{"formula": "face-centered cubic Au", "xc": "optB88-vdW", "conventional cell volume [Å³]": 71.95, "number of atoms in the cell": 4}